Computed values

r2SCAN meta-GGA predicts that Sr2Rh3CuSb4 (P-4m2) has a mean Bader charge (Sr) of 1.42 e, a mean Bader charge (Rh) of -0.82 e, a mean Bader charge (Cu) of -0.07 e and a mean Bader charge (Sb) of -0.07 e.